Q: What does SevenNet-l3i5 (machine-learned potential) give for Er₂BiTe [R3̄m, No. 166]?
A: The lowest optical phonon frequency at Γ (imaginary shown as negative) is 62.70 cm-1.

Task: estimate the r2SCAN+rVV10 result for ordered ZnSe₀.₇₅S₀.₂₅ [P4̄3m, No. 215].
Answer: shear modulus G 31 GPa and modulus of elasticity 81 GPa

Task: estimate the r²SCAN result for LaNiGa₃ [I4̄m2, No. 119].
Answer: occupation n_5d per La atom 2.2, normalized first moment of the occupied La 5d projected density of states about EF -2.27 eV, occupation n_4f per La atom 0.2, normalized first moment of the occupied La 4f projected density of states about EF -1.62 eV, occupation n_3d per Ni atom 8.9 and normalized first moment of the occupied Ni 3d projected density of states about EF -1.42 eV

Task: estimate the AM05 result for a substitutional cadmium impurity at the gallium site (Cd_Ga) in SrAu₂ZnGa [I4̄m2, No. 119] (1/5 substitution) (remark: doubtful: it includes the strain energy of another functional's geometry).
Answer: energy of substitution 0.42 eV

Task: estimate the r2SCAN, static, by perturbation theory result for ordered Mg₀.₅Hg₀.₅Te [I4̄2d, No. 122].
Answer: static Kurtz–Perry effective NLO coefficient dKP 78.12 pm/V and static SHG d_max (parallel polarizations) 106.73 pm/V

Q: What does r²SCAN give for HfZrNiP [P2₁/m, No. 11]?
A: The EFG Vzz (Hf) is -8.37 ×10²¹ V/m², the asymmetry parameter η of the Hf EFG tensor is 0.34, the magnitude of CQ(Hf) is 682 MHz, the highest ν_NQR(Hf) is 144 MHz, the EFG Vzz (Zr) is -2.65 ×10²¹ V/m² and the asymmetry parameter η of the Zr EFG tensor is 0.28.

Q: What does r2SCAN+SOC give for PtAg2Cu4 [I4/mmm]?
A: The DOS near EF (about ±0.2 eV) is 0.328 states/eV per atom.

Q: What does r2SCAN+SOC give for n-type carriers in Bi₂O₂Se [I4/mmm, No. 139] (remark: The undoped crystal's own electrons and holes change the coefficient by 10 μV/K or more up to 10¹⁸ per cm³ at 600 K and up to 10¹⁹ at 900 K, and the second set's often at heavier doping and lower temperature too. Those values hang on the gap, and on giving electrons and holes the same relaxation time. r2SCAN usually makes a gap too narrow. HSE06 gives these bands a gap of 0.82 eV)?
A: The 900 K Seebeck coefficient when doped to 1e+18 carriers per cubic centimeter is -205 uV/K, the 900 K Seebeck coefficient when doped to 1e+19 carriers per cubic centimeter is -264 uV/K and the 900 K Seebeck coefficient when doped to 1e+20 carriers per cubic centimeter is -151 uV/K.

Task: estimate the r²SCAN result for La₂RhIr₃Sn₄ [P4̄m2, No. 115] (remark: metallic, and in good metals electrons carry most of the heat).
Answer: B/G ratio 3.69, compressional wave velocity 4.08 km/s, transverse elastic wave velocity vt 1.82 km/s, average elastic wave velocity vm 2.05 km/s, T_Debye 218 K and minimum phonon thermal conductivity 0.55 W/mK

Q: What does r²SCAN give for CaLa₃Si₈ [P4̄m2, No. 115]?
A: The average Bader volume of Ca is 14.2 Å^3, the average Bader volume of La is 22.4 Å^3 and the average Bader volume of Si is 22.3 Å^3.

Task: estimate the r²SCAN result for PdAm(IO₃)₄ [P1, No. 1].
Answer: absolute difference between majority- and minority-spin VBM energies 1.06 eV and absolute difference between majority- and minority-spin CBM energies 1.03 eV

Task: estimate the r2SCAN+rVV10 shifted to the HSE06 gap result for BaCaMnS3 [Cmcm].
Answer: long-wavelength index of refraction 2.22, optical permittivity ε_opt 4.92, 589 nm refractive index 2.32, optical anisotropy Δn in the long-wavelength limit 0.050, optical anisotropy Δn (589 nm) 0.068 and Abbe coefficient 15

Q: What does r2SCAN+U give for KVCl₂F [P4/mmm, No. 123]?
A: The total magnetic moment per atom is 0.00 μB/atom.

Task: estimate the r2SCAN+U result for EuNiF5 [C2/c].
Answer: mean atomic volume 14.8 Å³/atom

Q: What does r2SCAN+rVV10 give for C7H6AgF3N2O2 [P-1]?
A: The bulk modulus K is 20 GPa.

Task: estimate the r²SCAN result for Ni₂VGa [Fm3̄m, No. 225].
Answer: bulk modulus K 206 GPa

Task: estimate the r²SCAN result for CaPtZnSi₂ [I4̄m2, No. 119].
Answer: calculated band gap 0.00 eV

Q: What does r²SCAN give for ThGe₂ [Cmcm, No. 63]?
A: The EFG Vzz (Th) is -7.04 ×10²¹ V/m², the asymmetry parameter η of the Th EFG tensor is 0.84, the magnitude of CQ(Th) is 529 MHz and the highest ν_NQR(Th) is 144 MHz.

Task: estimate the r2SCAN with HSE06 band edges result for a native beryllium interstitial (Beᵢ) in BeSeO₃·H₂O [P2₁2₁2₁, No. 19] (at the allowed chemical potentials that minimize its formation energy).
Answer: formation energy (charge 0, Fermi level at VBM) 3.89 eV and formation energy (charge -1, Fermi level at VBM) 8.10 eV

Q: What does HSE06 give for Cr₂NiCu [P4/mmm, No. 123]?
A: The total magnetic moment per atom is 0.00 μB/atom.

Task: estimate the r²SCAN result for Y₂MgZn₄Al₃ [P4̄m2, No. 115].
Answer: bulk modulus K 77 GPa

Q: What does r²SCAN give for AuCr4S8 [F-43m]?
A: The total magnetic moment per atom is 0.74 μB/atom.

Task: estimate the r²SCAN result for Eu₂Si [Pnma, No. 62].
Answer: abs. cross section per particle volume (small sphere in water, 400–700 nm) 14 μm²/μm³ and abs. cross section per particle volume (small sphere in water, 700–1350 nm) 5.3 μm²/μm³

Q: What does M06-HF give for ordered In₀.₂₅Al₀.₇₅As₀.₂₅Sb₀.₇₅ [R3m, No. 160]?
A: The calculated lowest direct band-gap energy E_dir is 4.306 eV.